Calculated properties

Formula & Space group & Theory & Result \\
\hline
hexagonal Mn$_{3}$Sn & - & SevenNet-l3i5 (machine-learned potential) & volume of the unit cell 114.2 Å³; number of formula units Z 2 \\
α-elemental tin & - & GGA-PBE & volume of the unit cell 294.4 Å³; number of atoms in the cell 8; volume per atom 36.81 Å³ \\
LiNbO3-type lithium metatantalate & - & r2SCAN50 & volume of the unit cell (hexagonal axes, Z = 6) 305.5 Å³; volume per atom 10.18 Å³ \\
Ta$_{3}$Nb$_{2}$Si$_{4}$C & Imm2 & GGA-PBEsol & unit-cell volume (Z = 2) 306.5 Å³ \\
HgSnBiAs & I2$_{1}$2$_{1}$2$_{1}$ & GGA-PBEsol & volume of the unit cell (16 atoms) 519.7 Å³ \\
copper(II) sulphide (CuS) & P4$_{2}$/mmc & r2SCAN+D4 & unit cell volume 70.36 Å³; number of atoms in the cell 4; volume per atom 17.59 Å³ \\
Ta$_{3}$W$_{2}$ & R$\bar{3}$m & DFT-LDA & cell volume V (hexagonal axes) 247.1 Å³; number of atoms in the cell 15; volume per atom 16.48 Å³ \\
half-Heusler HfCoBi & F$\bar{4}$3m & r2SCAN meta-GGA & volume of the conventional unit cell (12 atoms) 231.8 Å³ \\
WMoC & P3m1 & GGA-PBEsol & unit cell volume 36.90 Å³; number of atoms in the cell 3 \\
TaPt$_{2}$Cu$_{2}$ & C2/m & r2SCAN meta-GGA & cell volume (10 atoms) 142.5 Å³; volume per atom 14.25 Å³ \\
Y$_{4}$Mg$_{3}$Rh & P4/mmm & r2SCAN meta-GGA & volume of the conventional unit cell (Z = 1) 204.2 Å³ \\
ScYAg$_{6}$ & R$\bar{3}$m & GGA-PBEsol & volume of the unit cell (hexagonal axes, 24 atoms) 446.7 Å³; volume per atom 18.61 Å³ \\
PbGeP2 & I-42d & GGA-PBEsol & unit-cell volume 366.3 Å³; number of atoms in the cell 16 \\
Ti$_{2}$Nb$_{3}$C$_{2}$N$_{3}$ & Amm2 & GGA-PBE & cell volume V 216.9 Å³; number of atoms in the cell 20 \\
YRh$_{2}$Si$_{2}$ & I4/mmm & GGA-PBEsol & unit cell volume 159.7 Å³; number of atoms in the cell 10 \\
ZrPtCu2 & P4/mmm & GGA-PBEsol & volume of the unit cell (Z = 1) 59.94 Å³ \\